Calculated properties

crystal  symmetry  functional  remark  total magnetic moment [μB/formula unit]
Sb2OS2  C2  r2SCAN+rVV10  -  0.00
LuNi3Ru3P4  Pm  DFT (PBEsol)  -  0.00
BC2N  Pmm2  DFT (r2SCAN)  -  0.00
NiSO4·H2O  C2/c  DFT (PBE)  in its own antiferromagnetic order  0.00
Cr3MnSi4  R3  LAK  -  6.28
Mn4HgSeTe4  I-4  MS0  not the ground state  20.0
Cd2Mn5Te7  R3m  DFT (r2SCAN)  not the ground state  25.00
CrTaN2  Cm  TM  -  0.00
CuHg2InS4  Pmn21  DFT (r2SCAN)  -  0.00
Sc3MgO  Pm-3m  DFT (r2SCAN)  -  0.00
Cs7Ag4  C2/m  DFT (PBEsol)  -  0.00
Ca2Mg2Ga15  R-3m  DFT (r2SCAN)  -  0.00
Ti3Cd2  I4/mmm  r2SCAN+rVV10  -  0.00
ScZr9Al2  P4/mmm  DFT (r2SCAN)  -  0.00
Ag2BiCu4O8  P2/c  DFT (r2SCAN)  -  0.00
MgMn3F8  Immm  DFT (r2SCAN)  another spin order may be lower  5.00
YAl3O6  C2/c  DFT (r2SCAN)  -  0.00
Fe2SbTe  P-6m2  DFT (PBEsol)  other calculations of this phase find no net moment  2.32
EuOBr  P4/nmm  v2-sregTM  -  6.00
BaV2O6  C2/m  r2SCAN+rVV10  -  0.00
HfFe2Pd9  P4/mmm  HSE12s  -  9.25
CsSmO2  P63/mmc  DFT (r2SCAN)  4f moments left out  0.00
Cs3Sn2Cl7  I4/mmm  r2SCAN+rVV10  -  0.00
NaAuS2  C2/m  DFT (r2SCAN)  -  0.00